Simulation summary

compound; space group; functional; remark; result
SnSi4C5; No. 160; PET-OMat-S (machine-learned potential); -; "cell volume (hexagonal axes) 348.2 Å³; number of formula units Z 3"
intermetallic Sr3Mg4La; No. 123; DFT-PBEsol; -; cell volume (8 atoms) 269.7 Å³
C16H24Br4CuN2; No. 5; HSE06+D3; -; cell volume (Z = 2) 1067 Å³
CsCl-type BaO; Pm-3m; DFT (LDA); -; cell volume (2 atoms) 34.67 Å³
CSi3; P3m1; DFT-PBEsol; -; "cell volume (Z = 2) 116.8 Å³; volume per atom 14.60 Å³"
intermetallic EuAg; No. 62; HSE12s; -; "cell volume 257.5 Å³; number of atoms in the cell 8"
germanium arsenide; No. 194; DFT-r2SCAN; -; "cell volume 203.8 Å³; number of formula units Z 4"
RhTaO4 (rhodium tantalum oxide); No. 74; DFT-r2SCAN; -; "cell volume (Z = 4) 263.0 Å³; volume per atom 10.96 Å³"
intermetallic Ag3Al; No. 59; DFT (LDA); -; "cell volume 126.1 Å³; number of atoms in the cell 8"
RbK2LaCl6 (rubidium potassium lanthanum chloride); No. 146; DFT-PBEsol; -; cell volume (hexagonal axes, 30 atoms) 1054 Å³
Zr4N4BrClI2; C2; rev-vdW-DF2; -; "cell volume 555.5 Å³; number of formula units Z 2"
RbAlP (rubidium aluminum phosphide); No. 194; DFT-r2SCAN; -; cell volume (12 atoms) 376.6 Å³
IrCuS4 (iridium copper sulfide); No. 10; PET-MAD-S 1.6 (machine-learned potential); -; cell volume (Z = 1) 106.5 Å³
intermetallic Dy6Cu16Al7; No. 225; DFT-r2SCAN; -; cell volume (Z = 4) 1834 Å³
intermetallic ThPdSn; No. 62; DFT-r2SCAN; -; "cell volume (12 atoms) 284.8 Å³; volume per atom 23.73 Å³"
bismuth scandate; No. 99; DFT-PBEsol; -; "cell volume (5 atoms) 70.69 Å³; volume per atom 14.14 Å³"
BaCaB4C4; P4/mbm; DFT-r2SCAN; -; "cell volume 239.4 Å³; number of formula units Z 2"
barium molybdate; No. 11; DFT-r2SCAN; -; "cell volume (12 atoms) 205.9 Å³; volume per atom 17.16 Å³"
ZrNb2O5 (zirconium niobium oxide); No. 148; DFT-r2SCAN; -; "cell volume (hexagonal axes, 240 atoms) 3264 Å³; volume per atom 13.60 Å³"
RbAuI3 (rubidium gold iodide); No. 12; DFT-HSE06; -; cell volume (20 atoms) 896.0 Å³
Au2Cs2TeSe5; No. 5; PET-OMat-S (machine-learned potential); -; "cell volume 711.7 Å³; number of formula units Z 2"
TlLuF4 (thallium lutetium fluoride); No. 63; DFT-HSE06; -; cell volume (24 atoms) 489.1 Å³
intermetallic AgTiPt6; No. 123; DFT-r2SCAN; -; "cell volume (Z = 1) 122.9 Å³; volume per atom 15.36 Å³"
SbCrO3; No. 161; HISS; doubtful; "cell volume (hexagonal axes) 370.5 Å³; number of atoms in the cell 30"
sodium azide; No. 191; DFT-r2SCAN; -; "cell volume 149.3 Å³; number of formula units Z 2; volume per atom 18.66 Å³"
Ga3NAs2; No. 119; DFT-PBE; -; "cell volume 230.0 Å³; number of atoms in the cell 12; volume per atom 19.17 Å³"
CdHgTe2 (cadmium mercury telluride); No. 156; DFT (LDA); -; "cell volume 133.6 Å³; number of atoms in the cell 4"
Y4As2Te3; No. 187; DFT-PBE; -; cell volume (Z = 1) 285.8 Å³
C54 titanium disilicide; -; DFT (LDA); -; "cell volume 324.9 Å³; number of atoms in the cell 24"
CaNiMn2O6 (calcium nickel manganese oxide); No. 65; r²SCAN+U; -; cell volume (Z = 2) 203.8 Å³
C19H13ClO; No. 7; r²SCAN+rVV10; -; "cell volume (Z = 2) 688.2 Å³; volume per atom 10.12 Å³"
Fe12CsSi16O48; No. 3; r²SCAN+U+rVV10; -; "cell volume 985.6 Å³; number of formula units Z 1; volume per atom 12.80 Å³"